Computed values

At the r²SCAN level, tetragonal copper mercury titanium sulfide (Cu2HgTiS4) (space group P-42m, #111) (temperature: 300) shows a κL,c(300 K) from DFT (r2SCAN) + phonon BTE of 0.98 W/(m K).